DFT results

We ran DFT-r2SCAN on shandite-type Pb2Pd3S2 and found that its interband ε_2 averaged over 800–2500 nm is 30.
We ran r2SCAN+rVV10 on the (100) surface of Bi4Si3O12 (I-43d) and found that its surface energy per unit area is 1.18 J/m2.
We ran r2SCAN+U on Cr7O24P6 (P-1) and found that its electron mass 19° off the [111] direction is 3.5 m_0 and its electron mass 11° off the [1−1−1] direction is 6.0 m_0.
We ran r2SCAN with spin–orbit coupling on indium sesquioxide (Pnma) (remark: The undoped crystal's own electrons and holes change the coefficient by 10 μV/K or more up to 10¹⁸ per cm³ at 600 K and up to 10¹⁹ at 900 K, and the second set's often at heavier doping and lower temperature too. Those values, of which some even have their sign reversed, hang on the gap, and on giving electrons and holes the same relaxation time. r2SCAN usually makes a gap too narrow. HSE06 gives these bands a gap of 1.68 eV) and found that its thermoelectric power of the undoped crystal at 600 K is -661 μV/K and its thermoelectric power of the undoped crystal at 900 K is -428 μV/K.
When Rh3V (Pm-3m) is calculated with DFT-r2SCAN, the theoretical density is 11.11 g cm⁻³, the energy above the convex hull of competing phases is 9 meV per atom, the cohesive energy is 5.66 eV per atom and the D(E_F) is 0.52 per eV per atom.
We ran r2SCAN with spin–orbit coupling on electron transport in Bi7O18Ta3 (C2/m) and found that its thermopower S with 1e+18 carriers/cm³ at 600 K is -674 μV/K, its thermopower S with 1e+19 carriers/cm³ at 600 K is -476 μV/K, its thermopower S with 1e+20 carriers/cm³ at 600 K is -278 μV/K and its thermopower S with 1e+21 carriers/cm³ at 600 K is -83 μV/K.
When B2Sb3N4P (I-4m2) is calculated with PBEsol+D3(BJ), the cell volume per atom is 12.9 Å³ per atom.
When Cl4O2Rb2U (C2/m) is calculated with r2SCAN+rVV10, the magnitude of the Cl quadrupole coupling constant is 11.9 MHz and the Cl NQR frequency ν_NQR (highest line) is 6.39 MHz.
We ran DFT-r2SCAN on In3IrSc12 (P4/mmm) and found that its scandium 3d density of states at the Fermi energy per eV per scandium atom is 0.83, its iridium 5d density of states at the Fermi energy per eV per iridium atom is 0.31, its indium 5s density of states at the Fermi energy per eV per indium atom is 0.008 and its indium 5p density of states at the Fermi energy per eV per indium atom is 0.27.
When Bi4Ni4Zr3 (I-42m) is calculated with DFT-r2SCAN, the elastic stiffness constant C11 is 193 GPa, the elastic stiffness constant C12 is 62.0 GPa, the elastic stiffness constant C13 is 60.6 GPa, the elastic stiffness constant C33 is 186 GPa, the elastic stiffness constant C44 is 52.5 GPa and the elastic stiffness constant C66 is 57.3 GPa.
We ran r2SCAN+rVV10 on InSe3Tl2 (C2/c) and found that its electric field gradient (EFG) V_zz at thallium nuclei is -8.96 ×10²¹ V/m², its Tl quadrupolar asymmetry parameter η_Q is 0.89, its electric field gradient (EFG) V_zz at indium nuclei is 5.24 ×10²¹ V/m², its In quadrupolar asymmetry parameter η_Q is 0.82, its magnitude of the In quadrupole coupling constant is 97.8 MHz and its In NQR frequency ν_NQR (highest line) is 15.4 MHz.
We ran DFT-PBEsol on S5SeSr6 (C2/m) (+0.75% biaxial strain in the (001) plane) and found that its lowest zone-centre optic mode frequency (negative when imaginary) is 95.27 1/cm.
We ran DFT-r2SCAN on Au2GeO3 (Cc) (remark: doubtful: two programs disagree under PBEsol) and found that its a-axis lattice constant is 6.797 angstrom, its b-axis length is 11.09 angstrom, its c is 5.336 angstrom, its mean nearest-neighbor separation is 1.841 angstrom and its average distance between Ge and its 4 nearest neighbours is 1.771 angstrom.
We ran r2SCAN+rVV10 on C12H11N3O5 (P21) and found that its elastic stiffness constant C46 is 4.0 GPa.
When MgIn2Se4 (P-42m) is calculated with BLYP, the lowest zone-centre optic mode frequency (negative when imaginary) is 57.06 1/cm.
We ran DFT (LDA) on the AgAl5 (10-10) surface (P-3m1) (9.9 Å film) (remark: doubtful: it includes the strain energy of another functional's geometry) and found that its surface energy per unit area is 1.07 J/m2.